Simulation summary

crystal & space group & functional & result \\
\hline
monoclinic Ag₄Au₃Mn & C2/m & r2SCAN meta-GGA & total DOS at the Fermi energy calculated with SOC 0.35 per eV per atom \\
tetragonal Cu₅NiPd₄ & P4/mmm & r2SCAN meta-GGA & V_zz(Ni) -5.87 ×10²¹ V/m²; EFG asymmetry parameter η at the Ni site 0.00; Ni quadrupolar coupling constant C_Q (absolute value) 23.0 MHz; position of the highest-frequency peak in the nickel NQR spectrum 11.5 MHz \\